According to SevenNet-0 (machine-learned potential), KB2BiO6 (space group R-3) has a unit-cell volume (hexagonal axes) of 424.5 Å³ and a number of formula units Z of 3.
According to MACE-MPA-0+D3(BJ) (machine-learned potential), LiMgN (space group Pnma) has a unit-cell volume of 121.8 Å³ and a number of atoms in the cell of 12.
At the r²SCAN level, Mg3Pd2In (space group P4/mmm) shows a unit-cell volume of 107.5 Å³, a number of atoms in the cell of 6 and a volume per atom of 17.91 Å³.
At the GGA-PBEsol level, MgSnPAs (space group R3m) shows a unit-cell volume (hexagonal axes) of 314.7 Å³ and a number of atoms in the cell of 12.
According to BEEF-vdW, GaAl$_2$BSb$_4$ (space group Pmm2, #25) has a unit-cell volume (8 atoms) of 218.3 Å³.
At the PET-OMat-S (machine-learned potential) level, Co$_2$FeGa intermetallic (space group P4/mmm, #123) shows a unit-cell volume (4 atoms) of 47.00 Å³.
According to revPBE, Ti$_2$GeO$_6$ (space group C222, #21) has a unit-cell volume (18 atoms) of 351.4 Å³ and a volume per atom of 19.52 Å³.
According to rVV10, copper monoiodide (CuI) (space group C2/m, #12) has a unit-cell volume of 246.4 Å³, a number of formula units Z of 4 and a volume per atom of 30.80 Å³.